formula	space group	method	result
Ba2PdIr3O12	R-3m	r2SCAN	average Ba Bader charge 1.71 e; average Pd Bader charge 1.48 e; average Ir Bader charge 2.18 e; average O Bader charge -0.95 e
Mg4AgAu3	R-3m	r2SCAN	average Mg Bader charge 1.61 e; average Ag Bader charge -0.97 e; average Au Bader charge -1.82 e
Ag2PdF6	P-31m	r2SCAN	average Ag Bader charge 0.93 e; average Pd Bader charge 1.79 e; average F Bader charge -0.61 e
K3GaTe3	P21/c	r²SCAN+rVV10	average K Bader charge 0.80 e; average Ga Bader charge 0.68 e; average Te Bader charge -1.02 e
LaBiO2Cl2	P4mm	r2SCAN	average La Bader charge 2.14 e; average Bi Bader charge 1.94 e; average O Bader charge -1.29 e; average Cl Bader charge -0.75 e
Sc4Rh2InGa	R-3m	r2SCAN	average Sc Bader charge 1.52 e; average Rh Bader charge -1.94 e; average In Bader charge -0.98 e; average Ga Bader charge -1.23 e
Hg3S2F2	I213	r2SCAN	average Hg Bader charge 0.80 e; average S Bader charge -0.42 e; average F Bader charge -0.78 e
CsMgPuSe3	Cmcm	r²SCAN+rVV10	average Cs Bader charge 0.81 e; average Mg Bader charge 1.63 e; average Pu Bader charge 1.73 e; average Se Bader charge -1.39 e